Calculated properties

Q: What does r2SCAN meta-GGA give for tetragonal ZrInAl (space group I4_1/amd, tetragonal)?
A: The occupation n_4d per Zr atom is 3.3, the DOS-weighted average of E − E_F over occupied Zr 4d states is -2.12 eV, the occupation n_5s per In atom is 1.0, the DOS-weighted average of E − E_F over occupied In 5s states is -6.38 eV, the occupation n_5p per In atom is 2.2 and the DOS-weighted average of E − E_F over occupied In 5p states is -3.32 eV.

Q: What does r2SCAN+rVV10 shifted to the HSE06 gap give for monoclinic K2PbPaS4 (space group P2/m, monoclinic)?
A: The refractive index at 589 nm for light polarized nearly perpendicular to the ab plane is 2.19, the index of refraction along b at a wavelength of 589 nm is 2.36 and the n(589 nm) at 4° from the a axis is 2.42.

Task: estimate the r2SCAN with HSE06 band edges result for Zr2Pd on CdSe(0001) (remark: this method failed its lab check).
Answer: electron barrier height -0.51 eV and hole barrier height 1.93 eV

Q: What does r2SCAN+rVV10 give for KBiP2Se6 (space group P21)?
A: The elastic stiffness C44 is 17.4 GPa, the elastic stiffness C55 is 13.0 GPa, the elastic stiffness C66 is 10.7 GPa, the elastic stiffness C15 is 1.1 GPa, the elastic stiffness C25 is 0.5 GPa and the elastic stiffness C35 is 2.7 GPa.

Task: estimate the r2SCAN+U result for orthorhombic MgFeCrO4 (space group Imma, orthorhombic) (temp. 300 K).
Answer: 3rd-order/2nd-order force ratio in percent for thermal displacements with classical statistics 15, four-phonon scattering as a percentage of all scattering of heat-carrying phonons 3 and wave-like tunneling share of κ_L in percent 1

Task: estimate the r2SCAN meta-GGA result for tetragonal Sc2Te (space group P4/nmm, tetragonal) (remark: doubtful: it relaxed to a cell whose proportions differ from the given one's by over 8%).
Answer: bulk elastic modulus 33 GPa

Task: estimate the r2SCAN meta-GGA result for orthorhombic ZrTi7Co5 (space group Imm2, orthorhombic).
Answer: maximum local spin magnetic moment μ_spin within a sphere 1.43 μ_B

Q: What does r2SCAN meta-GGA give for hexagonal CePd2In (space group P6_3/mmc, hexagonal)?
A: The average Bader volume per Ce atom is 20.9 Å3, the average Bader volume per Pd atom is 21.9 Å3 and the average Bader volume per In atom is 21.2 Å3.

Q: What does AFQMC on cohesion (with the RPA's size correction) give for MgScAlO4 (space group R3m)?
A: The AFQMC cohesive energy is 6.283 eV/atom and the proportion of the cohesion energy arising from correlation effects is 29 %.

Q: What does HSE06 hybrid DFT give for tetragonal Be2AgGaSe4 (space group I-42m, tetragonal)?
A: The softest optical mode frequency at q = 0 (negative if unstable) is 68.56 cm^-1.

Q: What does HSE06+D3(BJ) give for HfZrSnS6 (space group R3) (at 1 GPa)?
A: The calculated energy gap is 1.03 eV.

Task: estimate the r2SCAN meta-GGA result for orthorhombic Li3Be3As2P (space group Cmcm, orthorhombic).
Answer: D_calc 2.79 g/cc, energy relative to the most stable decomposition products 32 meV atom⁻¹ and cohesive energy 3.38 eV/atom